With PET-OMat-S (machine-learned potential), we obtain for the lead silicide PbSi9 (space group I-4) a unit cell volume of 439.0 Å³ and a number of formula units Z of 2.

With DFT-HSE06, we obtain for the Sc-Ru-Ga compound Sc3Ru2Ga (space group P4/mmm) a conventional cell volume (6 atoms) of 102.9 Å³ and a volume per atom of 17.15 Å³.

Calculations on the barium copper telluride BaCuTe2 (space group I-4m2) with SCAN+rVV10 yield a unit cell volume of 236.3 Å³ and a number of formula units Z of 2.

With PET-MAD-S 1.6+D3(BJ) (machine-learned potential), we obtain for In2Ga3As5 (space group C2) a conventional cell volume of 490.9 Å³, a number of formula units Z of 2 and a volume per atom of 24.55 Å³.